Calculations on Ba2MgF6 (I4/mmm) with HSEsol yield a calculated minimum direct band gap of 8.987 eV.

Calculations on Zn₂Si₂P₃Sb (C2, No. 5) (lattice fixed to that of Zn₂Si₂As₃Sb) with HSEsol yield a calculated minimum direct band gap of 1.510 eV.

Calculations on SnSc₆Te₁₀ (R-3m, No. 166) ((0001)-plane biaxial strain: +1.5%) with HSE06+D3 yield a calculated minimum direct band gap of 1.367 eV, a strain energy per atom of 3.369 meV/atom and a half-trace of the in-plane stress tensor (compression negative) of 1.190 GPa.

Calculations on CdZnS₂ (Pmc2₁, No. 26) with r²SCAN+D3(BJ)-ATM yield a calculated minimum direct band gap of 2.042 eV.

With HSE, we obtain for AgSnBr₃ (P1, No. 1) (lattice fixed to that of AgSnCl₃) a calculated minimum direct band gap of 3.202 eV.

With r²SCAN+D3(BJ), we obtain for CdGa₄P₄Se (Cm, No. 8) a calculated minimum direct band gap of 1.631 eV.

With HSE06@PBE, we obtain for a two-dimensional structure of Ge₃TeSeS₄ (lattice fixed to that of Sn₃TeSeS₄) a calculated minimum direct band gap of 0.945 eV.

Calculations on ZrSn2Se6 (C2/m) with HISS yield a calculated minimum direct band gap of 1.343 eV.

Calculations on a (100)-oriented In₅P₂AsSb₂ surface (Imm2, No. 44) (film thickness 8.7 Å) with SG4 yield a calculated minimum direct band gap of 0.980 eV.

Calculations on YBiO₂I₂ (P4mm, No. 99) with GW (G₀W₀@r²SCAN) yield a calculated minimum direct band gap of 3.646 eV.

Calculations on SnPbCd₂Br₄I₄ (P-1, No. 2) ((100)-plane biaxial strain: +1.5%) with B3LYP yield a calculated minimum direct band gap of 3.567 eV.

With HSE06+D3(BJ), we obtain for Zr₃PtS₄Se₂Te₂ (P1, No. 1) a calculated minimum direct band gap of 0.945 eV and a harmonic average of the effective mass of holes over crystal directions of 0.335 m_0.

Calculations on In₂Al₂N₃As (C2, No. 5) with HSE03 yield a calculated minimum direct band gap of 0.728 eV.

With mBJ, we obtain for La₅AgSe₈ (I-4, No. 82) a calculated minimum direct band gap of 1.906 eV.

With B3LYP, we obtain for Cs₄TaNb₃N₈ (P-4, No. 81) a calculated minimum direct band gap of 3.198 eV.

Calculations on RbKOsO₂F₄ (Cm, No. 8) (P = 12 GPa) with TASK yield a calculated minimum direct band gap of 1.877 eV.